Calculated properties

BaBi2Ga2O7 (space group C2) by r²SCAN => heat capacity at constant volume (50 K) 73 J/(mol K), heat capacity at constant volume (100 K) 133 J/(mol K), heat capacity at constant volume (200 K) 202 J/(mol K), heat capacity at constant volume (298 K) 240 J/(mol K), heat capacity at constant volume (600 K) 281 J/(mol K), heat capacity at constant volume (1000 K) 292 J/(mol K)
monoclinic Cd₂K₂O₃ (space group No. 14) by r²SCAN => heat capacity at constant volume (50 K) 51.8 J/(mol K), heat capacity at constant volume (100 K) 98.7 J/(mol K), heat capacity at constant volume (200 K) 140.0 J/(mol K), heat capacity at constant volume (298 K) 156.1 J/(mol K), heat capacity at constant volume (600 K) 169.4 J/(mol K), heat capacity at constant volume (1000 K) 172.9 J/(mol K)
cubic Ti₃Cr₂Ca₃O₁₂ (space group No. 230) by r²SCAN+U => heat capacity at constant volume (50 K) 34 J/(mol K), heat capacity at constant volume (100 K) 136 J/(mol K), heat capacity at constant volume (200 K) 292 J/(mol K), heat capacity at constant volume (298 K) 374 J/(mol K), heat capacity at constant volume (600 K) 458 J/(mol K), heat capacity at constant volume (1000 K) 484 J/(mol K)
olivine FeMgSiO₄ by r²SCAN+U => heat capacity at constant volume (50 K) 9.8 J/(mol K), heat capacity at constant volume (100 K) 41.3 J/(mol K), heat capacity at constant volume (200 K) 91.7 J/(mol K), heat capacity at constant volume (298 K) 121.1 J/(mol K), heat capacity at constant volume (600 K) 156.1 J/(mol K), heat capacity at constant volume (1000 K) 167.3 J/(mol K)
monoclinic Na₂Er₂O₇B₂ (space group No. 14) by r²SCAN => heat capacity at constant volume (50 K) 38 J/(mol K), heat capacity at constant volume (100 K) 107 J/(mol K), heat capacity at constant volume (200 K) 186 J/(mol K), heat capacity at constant volume (298 K) 228 J/(mol K), heat capacity at constant volume (600 K) 285 J/(mol K), heat capacity at constant volume (1000 K) 308 J/(mol K)
orthorhombic InZnBiS₄ (space group No. 74) by r²SCAN => heat capacity at constant volume (50 K) 52.5 J/(mol K), heat capacity at constant volume (100 K) 106.4 J/(mol K), heat capacity at constant volume (200 K) 150.5 J/(mol K), heat capacity at constant volume (298 K) 163.1 J/(mol K), heat capacity at constant volume (600 K) 171.5 J/(mol K), heat capacity at constant volume (1000 K) 173.6 J/(mol K)
Cs2Y2PaSe6 (space group C2/m) by r²SCAN+rVV10 => heat capacity at constant volume (50 K) 126 J/(mol K), heat capacity at constant volume (100 K) 213 J/(mol K), heat capacity at constant volume (200 K) 256 J/(mol K), heat capacity at constant volume (298 K) 266 J/(mol K), heat capacity at constant volume (600 K) 272 J/(mol K), heat capacity at constant volume (1000 K) 274 J/(mol K)
cubic BiAuSrBa (space group No. 216) by r²SCAN+rVV10 => heat capacity at constant volume (50 K) 72.0 J/(mol K), heat capacity at constant volume (100 K) 91.2 J/(mol K), heat capacity at constant volume (200 K) 97.6 J/(mol K), heat capacity at constant volume (298 K) 98.8 J/(mol K), heat capacity at constant volume (600 K) 99.6 J/(mol K), heat capacity at constant volume (1000 K) 99.6 J/(mol K)
orthorhombic CrSr₂O₄Cl (space group No. 57) by r²SCAN+U => heat capacity at constant volume (50 K) 38.4 J/(mol K), heat capacity at constant volume (100 K) 89.6 J/(mol K), heat capacity at constant volume (200 K) 138.4 J/(mol K), heat capacity at constant volume (298 K) 160.8 J/(mol K), heat capacity at constant volume (600 K) 186.4 J/(mol K), heat capacity at constant volume (1000 K) 194.4 J/(mol K)
rhombohedral SrTiB₂O₆ (space group No. 148) by r²SCAN => heat capacity at constant volume (50 K) 24 J/(mol K), heat capacity at constant volume (100 K) 65 J/(mol K), heat capacity at constant volume (200 K) 124 J/(mol K), heat capacity at constant volume (298 K) 159 J/(mol K), heat capacity at constant volume (600 K) 212 J/(mol K), heat capacity at constant volume (1000 K) 234 J/(mol K)
monoclinic Mg₃MnO₈B₂ (space group No. 12) by r²SCAN+U => heat capacity at constant volume (50 K) 10 J/(mol K), heat capacity at constant volume (100 K) 57 J/(mol K), heat capacity at constant volume (200 K) 161 J/(mol K), heat capacity at constant volume (298 K) 223 J/(mol K), heat capacity at constant volume (600 K) 301 J/(mol K), heat capacity at constant volume (1000 K) 329 J/(mol K)
monoclinic Na₂Mn(SO₄)₂·4H₂O (space group No. 14) by r²SCAN+U => heat capacity at constant volume (50 K) 72 J/(mol K), heat capacity at constant volume (100 K) 168 J/(mol K), heat capacity at constant volume (200 K) 278 J/(mol K), heat capacity at constant volume (298 K) 352 J/(mol K), heat capacity at constant volume (600 K) 468 J/(mol K), heat capacity at constant volume (1000 K) 530 J/(mol K)
TlTbTe2 (space group R-3m) by r²SCAN+rVV10 => heat capacity at constant volume (50 K) 64.0 J/(mol K), heat capacity at constant volume (100 K) 87.6 J/(mol K), heat capacity at constant volume (200 K) 96.4 J/(mol K), heat capacity at constant volume (298 K) 98.4 J/(mol K), heat capacity at constant volume (600 K) 99.2 J/(mol K), heat capacity at constant volume (1000 K) 99.6 J/(mol K)
cubic Al₅CuS₈ (space group No. 216) by r²SCAN => heat capacity at constant volume (50 K) 38 J/(mol K), heat capacity at constant volume (100 K) 130 J/(mol K), heat capacity at constant volume (200 K) 252 J/(mol K), heat capacity at constant volume (298 K) 298 J/(mol K), heat capacity at constant volume (600 K) 336 J/(mol K), heat capacity at constant volume (1000 K) 344 J/(mol K)
wolframite-type MoMnO₄ by r²SCAN+U => heat capacity at constant volume (50 K) 15.0 J/(mol K), heat capacity at constant volume (100 K) 45.6 J/(mol K), heat capacity at constant volume (200 K) 89.4 J/(mol K), heat capacity at constant volume (298 K) 112.2 J/(mol K), heat capacity at constant volume (600 K) 137.4 J/(mol K), heat capacity at constant volume (1000 K) 145.2 J/(mol K); vs experiment: MoMnO4 (C2/m): heat capacity = 124.1 J/(mol K) (298 K)
Mo2BC (space group Cmcm) by r²SCAN => heat capacity at constant volume (50 K) 9.6 J/(mol K), heat capacity at constant volume (100 K) 29.6 J/(mol K), heat capacity at constant volume (200 K) 56.4 J/(mol K), heat capacity at constant volume (298 K) 72.8 J/(mol K), heat capacity at constant volume (600 K) 91.2 J/(mol K), heat capacity at constant volume (1000 K) 96.4 J/(mol K)